DFT results

Calculations on Cs3 Pu1 S8 Y3 [R$\bar{3}$m, rhombohedral] with r²SCAN+rVV10 yield an electron effective mass in the ab plane of 7.1 mₑ.

With r²SCAN+rVV10, we obtain for LiCmTe$_2$ [R$\bar{3}$m, rhombohedral] an electron effective mass in the ab plane of 0.39 mₑ and an electron effective mass along [001] of 0.55 mₑ.

With DFT (r2SCAN), we obtain for Cu1 Ga1 Se3 Zn1 [Cm, monoclinic] an electron effective mass m$_e$* along the b direction of 0.091 mₑ, an effective electron mass at 2° to the c direction of 0.11 mₑ and an effective electron mass at 2° to the a* axis of 0.12 mₑ.

With r²SCAN+U, we obtain for Be2 Cl8 Cs1 U1 [R$\bar{3}$, rhombohedral] an electron effective mass in the ab plane of 37 mₑ.

With DFT (r2SCAN), we obtain for Hf1 Pd4 Sb4 Zr2 [I$\bar{4}$2m, tetragonal] an electron effective mass in the ab plane of 0.33 mₑ and an electron effective mass along [001] of 0.75 mₑ.

Calculations on O8 P2 Pb1 V1 [C2/m, monoclinic] with r²SCAN+U yield an a-axis electron effective mass of 3.1 mₑ and an electron effective mass m$_e$* along the b direction of 6.9 mₑ.

With DFT (r2SCAN), we obtain for Cr1 O8 Rb1 Se2 [P$\bar{3}$, trigonal] an electron effective mass in the ab plane of 5.2 mₑ and an electron effective mass along [001] of 38 mₑ.

With r²SCAN+rVV10, we obtain for C$_{12}$H$_{10}$N$_2$S$_2$ [P2$_1$, monoclinic] an electron effective mass m$_e$* along the b direction of 5.8 mₑ, an effective mass m$_n$* for electrons 10° away from the a axis of 22 mₑ and an effective mass of electrons at an angle of 10° to the normal of the ab plane of 41 mₑ.